Simulation summary

With r²SCAN+rVV10, we obtain for yttrium bismuth hafnium oxide (YBiHf2O8) (P2) (partner: Ag(001)) a r2SCAN+rVV10 work of adhesion W_ad with Ag(001) of 1.86 J m⁻².